{"compound": "Y2MnPt3Al4", "space_group": "C222", "method": "DFT-r2SCAN", "electronic DOS in a window of about ±0.4 eV centered on the Fermi energy [states/eV per atom]": 0.582, "spin polarization near the Fermi level [%]": -2.28, "largest local magnetic moment (spin contribution) [Bohr magnetons]": 3.758}